{"compound": "Au4Y3Si4", "space_group": "#71", "method": "DFT-r2SCAN", "ρλ product along the least favorable axis [×10⁻¹⁶ Ω m²]": 70.8}
{"compound": "Sr4SbAs", "space_group": "#123", "method": "r2SCAN+rVV10", "ρλ product along the least favorable axis [×10⁻¹⁶ Ω m²]": 29.8}
{"compound": "IrLaSr2", "space_group": "#38", "method": "r2SCAN+rVV10", "ρλ product along the least favorable axis [×10⁻¹⁶ Ω m²]": 67.6}
{"compound": "Mn6SmGe6", "space_group": "#191", "method": "DFT-r2SCAN", "ρλ product along the least favorable axis [×10⁻¹⁶ Ω m²]": 83.9}
{"compound": "Sc4AuIn3", "space_group": "P4/mmm", "method": "DFT-r2SCAN", "ρλ product along the least favorable axis [×10⁻¹⁶ Ω m²]": 19.2}
{"compound": "CuCaSrSe3", "space_group": "#63", "method": "r2SCAN+rVV10", "ρλ product along the least favorable axis [×10⁻¹⁶ Ω m²]": 77.5}
{"compound": "SnGa2Sr8", "space_group": "#12", "method": "DFT-r2SCAN", "ρλ product along the least favorable axis [×10⁻¹⁶ Ω m²]": 88.1, "current spin polarisation P [%]": 85}
{"compound": "Ga5RuZr", "space_group": "#123", "method": "DFT-r2SCAN", "ρλ product along the least favorable axis [×10⁻¹⁶ Ω m²]": 17.0}